Simulation summary

With r2SCAN with HSE06 band edges, we obtain for Se vacancy in Cu2HgSiSe3S [Cm] (site 2a at 0.64 0 0.21) an E(2+/0) - E_VBM of 0.09 eV, an E_CBM - E(2+/0) of 0.99 eV, an E(0/-) - E_VBM of 0.94 eV and an E_CBM - E(0/-) of 0.13 eV.

With r2SCAN meta-GGA, we obtain for InSr [Fdd2, #43] an average QTAIM atomic volume of Sr of 23.6 Å³ and an average QTAIM atomic volume of In of 45.3 Å³.

With r2SCAN meta-GGA, we obtain for GaPdNi2 [P4/mmm, #123] an electronic density of states at the Fermi level N(E_F) of 0.57 per eV per atom.

Calculations on Sn2CdBeP4 [I-4, #82] with r2SCAN + SOC yield an undoped electrical conductivity over relaxation time at 600 K of 8.6e-05 ×10¹⁸ per Ω m s and an undoped electrical conductivity over relaxation time at 900 K of 0.0073 ×10¹⁸ per Ω m s.

With r2SCAN meta-GGA, we obtain for Al3Ir2Hf [Pmc2_1, #26] an unscreened free-carrier plasma energy ħω_p of 3.11 eV, an unscreened plasma energy (minimum over polarisation directions) of 2.81 eV, a lowest plasmon energy ħω_pl of 19.92 eV, a solar absorptance α_s (opaque) of 52 %, a visible light transmission (VLT) through a 10 nm film of 27 % and a width of the hyperbolic region of 0.00 eV.

With r2SCAN meta-GGA, we obtain for Sn2InPd2RhLa3 [Amm2, #38] a lanthanum 5d density of states at the Fermi energy per eV per lanthanum atom of 0.75, a lanthanum 4f density of states at the Fermi energy per eV per lanthanum atom of 0.10, a rhodium 4d density of states at the Fermi energy per eV per rhodium atom of 0.57, a palladium 4d density of states at the Fermi energy per eV per palladium atom of 0.14, an indium 5s density of states at the Fermi energy per eV per indium atom of 0.023 and an indium 5p density of states at the Fermi energy per eV per indium atom of 0.78.

Calculations on a Mo5Si3/Si (111) Schottky contact, with segregated Ag with r2SCAN meta-GGA yield an interfacial energy of 1.45 J/m^2.

With r2SCAN meta-GGA, we obtain for ZrPd6Pt [P4/mmm] an EFG V_zz (Zr) of -3.31 ×10²¹ V/m², an EFG asymmetry parameter η at the Zr site of 0.00, a modulus of the zirconium nuclear quadrupole coupling e²Qq/h of 14.1 MHz and a highest nuclear quadrupole resonance frequency of zirconium of 4.23 MHz.

With r2SCAN meta-GGA, we obtain for Hf2ZrAs [Cmcm] a nearest-neighbour bond length d(Hf–As) of 2.73 Å and a nearest-neighbour bond length d(Zr–As) of 2.87 Å.

With r2SCAN meta-GGA, we obtain for MgCa2Sr2 [I4/mmm, #139] an unscreened free-carrier plasma energy ħω_p of 3.61 eV, an unscreened plasma energy (minimum over polarisation directions) of 3.54 eV, a negative of the ratio of the real to the imaginary part of the permittivity at 633 nm of 1.4, a solar absorptance α_s (opaque) of 30 % and a visible light transmission (VLT) through a 10 nm film of 62 %.

Calculations on the (11-20) Al2GaBP4 surface [P3m1, #156] (5.5 Å thick film) with HSE03 yield a calculated direct gap E_g,dir of 0.945 eV.

With HSE06 hybrid DFT, we obtain for an O vacancy (VO) in lanthanum carbonate fluoride [P-62m, #189] (Wyckoff position 3g (0.42, 0, 0.5)) (remark: The perfect crystal gains by a distortion that a defect or a carrier set off in another calculation, so it is probably unstable at 0 K, and these numbers are for the undistorted form) an E(-/2-) - E_VBM of 5.97 eV and an E_CBM - E(-/2-) of 0.87 eV.

Calculations on Co3Ru [P-6m2, #187] with rVV10 yield a calculated E_gap of 0.00 eV.

Calculations on CoV2O10P2 [P2_1/c, #14] with r2SCAN+U yield an ω_max of 1194 1/cm, a maximum longitudinal phonon frequency at the Gamma point of 1194 1/cm, a mean vibrational frequency of 483 1/cm, a first-moment Debye temperature of 926 K, a widest phononic band gap of 131 1/cm and an E_ZPE of 89.8 meV/atom.

Calculations on CsCl-type BeCu with r2SCAN meta-GGA yield an interband ε_2 averaged over 800–2500 nm of 3.7.

With HSE06 hybrid DFT, we obtain for YbEu2CaAs2O [Immm, #71] a calculated direct band gap of 0.19 eV.